Simulation summary

C2Cs2CuO6 (space group C2/m, monoclinic) was studied in DFT (r2SCAN), where its splitting between the top valence band and the next same-spin band equals 0.18 eV. Cl6CoMg2 (space group P-31m, trigonal) was studied in r²SCAN+U+rVV10, where its splitting between the top valence band and the next same-spin band equals 0.00 eV. Within r²SCAN+U, TlFe(PO4)2 (space group C2/m) is found to have a splitting between the top valence band and the next same-spin band of 0.04 eV. Within r²SCAN+rVV10, C18H6Mn3O12 (space group P21/c, monoclinic) is found to have a splitting between the top valence band and the next same-spin band of 0.00 eV and an energy spacing ΔE between the α- and β-spin valence-band tops of 0.68 eV. CuNpO4 (space group P21/c, monoclinic) was studied in DFT (r2SCAN), where its splitting between the top valence band and the next same-spin band equals 0.08 eV. Within DFT (r2SCAN), F7Na2Re (space group C2/c, monoclinic) is found to have a splitting between the top valence band and the next same-spin band of 0.01 eV. F6KTcTl (space group P-31c, trigonal) was studied in DFT (r2SCAN), where its splitting between the top valence band and the next same-spin band equals 0.00 eV.